Ag2Al2TeS3 (space group C2, no. 5) by r2SCAN meta-GGA -> cell volume (16 atoms) 373.4 Å³
Ti3AlO (space group Cmcm) by r2SCAN meta-GGA -> cell volume 274.0 Å³, number of atoms in the cell 20, volume per atom 13.70 Å³
Sr2CuSn6 (space group Amm2) by r2SCAN meta-GGA -> cell volume (18 atoms) 510.8 Å³
CuScAl4O8 (space group R3m) by HSE06 hybrid DFT -> cell volume (hexagonal axes, 42 atoms) 410.2 Å³
ZrNb3N4 (space group Pm-3m, no. 221) by r2SCAN meta-GGA -> cell volume 88.40 Å³, number of formula units Z 1
GaS (gallium(II) sulfide) (space group R-3m, no. 166) by PBE+D3(BJ) -> cell volume (hexagonal axes) 259.0 Å³, number of atoms in the cell 12, volume per atom 21.58 Å³
TaMoCo5Ni (space group P4/mmm, no. 123) by DFT-LDA (remark: doubtful) -> cell volume 88.63 Å³, number of formula units Z 1, volume per atom 11.08 Å³
TbPt2In (space group P63/mmc, no. 194) by r2SCAN meta-GGA -> cell volume 161.8 Å³, number of formula units Z 2
Pd3Sb (space group Pm-3m) by HSE06 hybrid DFT -> cell volume (Z = 1) 64.75 Å³
HfTi3PtB7 (space group P-3m1, no. 164) by r2SCAN meta-GGA -> cell volume (24 atoms) 235.0 Å³
Ca5TiSn4(BO3)10 (space group P-1, no. 2) by r2SCAN meta-GGA -> cell volume 545.0 Å³, number of formula units Z 1
Al4NAs3 (space group Amm2, no. 38) by WC -> cell volume (Z = 2) 311.0 Å³, volume per atom 19.44 Å³
Mg11Be12Al3Si23P47 (space group P1, no. 1) by LAK -> cell volume 1825 Å³, number of formula units Z 1, volume per atom 19.01 Å³
KCuF5 (space group P21, no. 4) by r2SCAN meta-GGA -> cell volume 190.3 Å³, number of atoms in the cell 14, volume per atom 13.59 Å³
Cs2NaBiCl6 (space group Fm-3m) by AM05 -> cell volume 1326 Å³, number of atoms in the cell 40
BaLa5Ir3 (space group C2/m, no. 12) by r2SCAN meta-GGA -> cell volume 1276 Å³, number of atoms in the cell 36, volume per atom 35.44 Å³